Calculations on YSc2Al3N6 (space group #10) with PBEsol yield a cell volume (12 atoms) of 129.6 Å³.
With r²SCAN+U, we obtain for MgHgO2 (space group R-3m) a conventional cell volume (hexagonal axes) of 160.0 Å³, a number of formula units Z of 3 and a volume per atom of 13.33 Å³.
Calculations on Sn3Ge3Si5C (space group Cm) with r2SCAN yield a volume of the conventional unit cell of 533.0 Å³ and a number of formula units Z of 2.
With PBEsol, we obtain for tetragonal BaO2 a unit cell volume (Z = 2) of 96.14 Å³ and a volume per atom of 16.02 Å³.
Calculations on MnFe3 (space group Pm-3n) with MEAM (force field) yield a volume of the conventional unit cell of 97.20 Å³ and a number of formula units Z of 2.
With r²SCAN+U, we obtain for HfV2O6 (space group C2/m) a volume of the unit cell of 245.0 Å³, a number of atoms in the cell of 18 and a volume per atom of 13.61 Å³.
Calculations on Sr2HgGe (space group #225) with r2SCAN yield a conventional cell volume of 475.7 Å³, a number of atoms in the cell of 16 and a volume per atom of 29.73 Å³.
With PET-OMat-S+D3(BJ) (machine-learned potential), we obtain for C2H8FN4O4P (space group #9) a unit cell volume (Z = 4) of 752.8 Å³.